Simulation summary

r2SCAN meta-GGA predicts that pyrochlore dysprosium ruthenate (remark: 4f levels left out) has a calculated smallest direct gap of 0.34 eV. r2SCAN meta-GGA predicts that Cu13P2 (space group P-1, triclinic) has a bare plasma frequency ωpl of 3.69 eV, a √⟨v_F²⟩ of 5.25 ×10⁵ m/s, a figure of merit ρ0λ of 20.7 ×10⁻¹⁶ Ω m², a plasma frequency along the direction where it is lowest of 3.15 eV, a ħω_p (max) of 4.32 eV and a ρ0λ along the best axis of 15.7 ×10⁻¹⁶ Ω m². r2SCAN meta-GGA predicts that ScPt9Al2 (space group P4/mmm, tetragonal) has a total DOS at the Fermi energy calculated with SOC of 0.64 per eV per atom and a cohesive energy with SOC of 5.62 eV atom⁻¹. r2SCAN meta-GGA predicts that Ir2Al3 (space group P-3m1) has a CIE 1976 lightness of 80, a CIELAB a* (+ red, − green) of -2, a CIELAB yellow-blue coordinate b* of 15 and a colour coordinate C* (CIELAB) of 15. r2SCAN+rVV10 gives NiMn2Te6 (space group P-31m, trigonal) an unsigned on-site spin magnetic moment (Ni, w/ SOC) of 0.26 Bohr magnetons, an unsigned on-site spin magnetic moment (Mn, w/ SOC) of 3.64 Bohr magnetons and a total spin magnetic moment with spin-orbit coupling of 6.53 μB per formula unit. r2SCAN meta-GGA predicts that NiAl8 (space group I4/mmm, tetragonal) has a shear modulus μ of 41.3 GPa, a modulus of elasticity in tension of 110 GPa, a Poisson's ratio ν of 0.33, a ρ_calc of 3.37 g/cm^3, a hydrostatic bulk modulus of 106 GPa and an AU of 0.20. r2SCAN+rVV10 gives ordered Cs2.5Na0.5Bi (space group P6_3/mmc, hexagonal) a shortest Na–Bi bond length of 2.96 angstrom, a shortest Cs–Bi bond length of 3.88 angstrom and a shortest Cs–Na bond length of 3.88 angstrom. r2SCAN+rVV10 predicts that C10H12ClNO3 (space group P2_1, monoclinic) has a C46 of -2.2 GPa.